formula & space group & system & functional & result \\
\hline
CaCuO$_2$ (calcium copper oxide) & Cmmm & - & r²SCAN & O rms displacement from equilibrium along a, ⟨u_a²⟩^(1/2), at 298 K 0.074 Å; rms vibrational amplitude of O in the b direction at 298 K 0.080 Å; root-mean-square displacement of oxygen along the c axis at 298 K 0.110 Å \\
Sr$_2$Cu$_2$S$_3$ (strontium copper sulfide) & C2/m & - & HSE06 + spin-orbit coupling & σ/τ (undoped, 900 K) 9.3e-05 ×10¹⁸ per Ω m s \\
L12 titanium trialuminide & - & - & BEEF-vdW & density of electronic states g(E) within roughly 0.4 eV on either side of the Fermi level 0.560 states/eV per atom \\
LuNbO4 & P2/c & - & r²SCAN & ω$_{LO}$,max 842 cm-1 \\
Sn3Si5 & P-43m & - & r²SCAN & average electron effective mass 0.18 mₑ \\
ZnNiTe (zinc nickel telluride) & R3m & - & r2SCAN+rVV10 & zinc 3d occupation number per atom 10; barycentre of the filled part of the Zn 3d band referenced to the Fermi energy -7.31 eV; nickel 3d occupation number per atom 9.0; barycentre of the filled part of the Ni 3d band referenced to the Fermi energy -1.84 eV; tellurium 5s occupation number per atom 1.9; barycentre of the filled part of the Te 5s band referenced to the Fermi energy -11.45 eV \\
Sc-Hf-Zn compound Sc$_5$HfZn$_4$ & P4/mmm & - & r²SCAN & E$_f$ -0.31 eV atom⁻¹ \\
Sr$_3$In$_2$Ge$_3$O$_{12}$ garnet & - & - & r²SCAN & vibrational free energy at 50 K 65 meV atom⁻¹; vibrational free energy at 100 K 64 meV atom⁻¹; vibrational free energy at 200 K 54 meV atom⁻¹; vibrational free energy at 298 K 38 meV atom⁻¹; vibrational free energy at 600 K -51 meV atom⁻¹; vibrational free energy at 1000 K -223 meV atom⁻¹ \\
RbPbP & P3m1 & - & r2SCAN+rVV10 shifted to the HSE06 gap & static index of refraction (electronic only) 3.09; ion-clamped dielectric constant 9.54; 589 nm refractive index 3.50; double refraction at long wavelengths 0.362; birefringence at a wavelength of 589 nm 1.062; photon energy at which the direct absorption coefficient reaches 1 μm⁻¹ 0.99 eV \\
Mg$_4$Mo$_3$O$_{12}$ (magnesium molybdenum oxide) & Pnma & - & r2SCAN+U & shear modulus of elasticity 52.5 GPa; modulus of elasticity 134 GPa; lateral contraction ratio ν 0.28; volumetric mass density 4.12 g/cm³; bulk modulus 98.0 GPa; universal anisotropic index 0.23 \\
TaTe$_5$ (tantalum telluride) & Cmcm & - & r2SCAN+rVV10 & free-carrier plasma energy without interband screening 3.41 eV; lowest principal unscreened plasma frequency 0.74 eV; lowest bulk plasmon energy 17.90 eV; opaque-surface solar absorptance α$_{sol}$ 51 %; visible light transmittance of a 10 nm film 36 %; spectral extent of optical hyperbolicity 0.13 eV \\
Pnma GdGaO3(001) on Fm-3m Mg2Si(110) & - & - & r2SCAN+rVV10 & ideal work of separation (W$_{sep}$) 1.83 J/m²; minimum atom–atom distance between film and substrate 1.92 Å; interface dipole potential -0.330 eV \\
BaZnNiF$_7$ (barium zinc nickel fluoride) & P2$_1$/c & - & r2SCAN+U & average electron effective mass 12.00 mₑ \\
PbAcO$_2$I & P2$_1$/m & - & r2SCAN+rVV10 & Bader volume averaged over Pb sites 27.0 Å^3; Bader volume averaged over Ac sites 24.5 Å^3; Bader volume averaged over O sites 15.8 Å^3; Bader volume averaged over I sites 51.1 Å^3 \\
α-NbO2 & I41/a & at 1.5 GPa & r²SCAN & calculated direct gap E$_g$,dir 0.791 eV \\
Na$_2$B$_2$Se$_7$ & C2/c & - & r²SCAN & dimensionless Fröhlich coupling strength for electrons 2.74; electron polaron stabilization energy 42 meV; electron polaron effective mass 1.2 mₑ; Fröhlich polaron coupling constant for holes 4.18; h⁺ polaron binding energy 64 meV; average longitudinal optical (LO) phonon energy 15 meV \\